Calculated properties

DFT (r2SCAN) predicts that RbSnCl2F [Cm] has a cell volume V (10 atoms) of 283.9 Å³.
r2SCAN+U predicts that MnGeO4 [Cmmm, orthorhombic] has a cell volume V (12 atoms) of 111.6 Å³.
SCAN+rVV10 gives K2H2Se [C2/c, monoclinic] a cell volume V (Z = 4) of 443.2 Å³.
DFT (r2SCAN) gives TaRe [Fd-3m] a cell volume V of 257.3 Å³ and a number of formula units Z of 8.
DFT (r2SCAN) gives Al3Co4Fe [Im-3m, cubic] a cell volume V of 180.5 Å³ and a number of formula units Z of 2.
optB88-vdW predicts that Hf3P2S3 [P-62m] has a cell volume V of 156.4 Å³, a number of formula units Z of 1 and a volume per atom of 19.54 Å³.
DFT (r2SCAN) gives AuMgCa [Pnma, orthorhombic] a cell volume V (12 atoms) of 282.1 Å³.
r2SCAN+U predicts that NiCuF5 [Cc, monoclinic] has a cell volume V (28 atoms) of 304.4 Å³.
hybrid DFT (HSE06) gives anatase-type SnO2 [I41/amd] a cell volume V (12 atoms) of 162.4 Å³ and a volume per atom of 13.53 Å³.
DFT (PBEsol) gives Rb2CdGeSe4 [I-42m] a cell volume V of 459.2 Å³ and a number of formula units Z of 2.
DFT (PBEsol) predicts that Mo4Zr8CN3 [P-3m1, trigonal] has a cell volume V (Z = 1) of 250.3 Å³ and a volume per atom of 15.64 Å³.
DFT (r2SCAN) predicts that Y3CO [C2, monoclinic] has a cell volume V (20 atoms) of 376.8 Å³ and a volume per atom of 18.84 Å³.